tetragonal LaFe2C2 [I4/mmm, tetragonal] was studied in AM05+U, where its cell volume equals 119.7 Å³ and its number of atoms in the cell equals 10. Within PBEsol, monoclinic TaW2Mo2 [C2/m, monoclinic] is found to have a cell volume (10 atoms) of 158.8 Å³.